Task: estimate the r²SCAN+U result for Cr1 Fe3 O6 [Cm].
Answer: unit-cell volume (40 atoms) 439.2 Å³ and volume per atom 10.98 Å³

Q: What does r²SCAN+rVV10 give for L12 Pd3Au?
A: The cell volume V is 61.32 Å³ and the number of formula units Z is 1.

Task: estimate the r²SCAN+rVV10 result for N1 S1 Ta1 [Pmmn].
Answer: unit cell volume 103.8 Å³ and number of formula units Z 2

Task: estimate the GGA-PBE result for KBiSn2O6 [Fm-3m].
Answer: cell volume V 548.5 Å³ and number of atoms in the cell 40

Q: What does r2SCAN meta-GGA give for Ca1 Ru1 Sb2 Te6 [Pmc2_1]?
A: The conventional cell volume (20 atoms) is 613.8 Å³.

Q: What does HSE06 hybrid DFT give for P1 Ti1 [Fm-3m]?
A: The volume of the conventional unit cell (8 atoms) is 120.5 Å³.

Q: What does GGA-PBEsol give for Co4 Ni1 Pd5 [P2/m]?
A: The volume of the unit cell is 126.6 Å³ and the number of atoms in the cell is 10.

Q: What does r²SCAN+D3(BJ) give for Li3RhO4 [Cmmm]?
A: The unit cell volume (Z = 2) is 137.3 Å³.

Task: estimate the r²SCAN+rVV10+SOC result for C4 Si1 Ta1 Ti6 [P-6m2].
Answer: unit-cell volume (12 atoms) 148.8 Å³

Q: What does GGA-PBE give for cubic SrSnO3?
A: The unit cell volume (Z = 1) is 70.95 Å³.

Task: estimate the r2SCAN meta-GGA result for TiNb [P21/m].
Answer: volume of the unit cell (Z = 12) 421.9 Å³

Q: What does PET-OMAD-S (machine-learned potential) give for Cu1 In1 O2 [R3m]?
A: The volume of the conventional unit cell (hexagonal axes) is 161.7 Å³ and the number of atoms in the cell is 12.